| Formula | Space group | Method | Result |
|---|---|---|---|
| beta-InGaO₃ | - | a calculation of effective masses (r²SCAN on HSE06's structure, without spin-orbit coupling) | distance from the holes' edge to the other spin's 0.00 eV |
| monoclinic Na₅AgSb₂S₆ | Pm, #6 | a calculation of effective masses (r²SCAN on HSE06's structure, without spin-orbit coupling) | distance from the holes' edge to the other spin's 0.00 eV; mean mass of the heavier carrier 1.21 mₑ |